First-principles data

| Formula | Space group | Theory | Result |
|---|---|---|---|
| Ca8NiN2 | C2/m | r²SCAN | elastic constant C46 4.1 GPa |
| BaMn(PO4)2 | P-3 | r2SCAN+U | elastic constant C11 146 GPa; elastic constant C12 16.6 GPa; elastic constant C13 40.8 GPa; elastic constant C33 92.1 GPa; elastic constant C44 50.5 GPa; elastic constant C14 3.3 GPa |